{"compound": "monoclinic HfO2", "space_group": "P21/c", "system": "C on O's site next to interstitial H", "method": "HSE06", "remark": "C_O–H_i(+7) may not be converged; the host may rearrange around C_O(+6); C_O(+6) may not be converged", "binding energy (positive if they attract) (C_O(+6) + H_i(+1) → C_O–H_i(+7)) [eV]": -1.83}
{"compound": "HfSiO4", "space_group": "I41/amd, no. 141", "system": "complex formed by B on the Si site and N on the O site", "method": "PBE0", "binding energy (positive if they attract) (B_Si(-1) + N_O(+4) → B_Si–N_O(+3)) [eV]": 4.56, "binding energy (positive if they attract) (B_Si(-1) + N_O(0) → B_Si–N_O(-1)) [eV]": 0.34, "binding energy (positive if they attract) (B_Si(-1) + N_O(-1) → B_Si–N_O(-2)) [eV]": -0.60}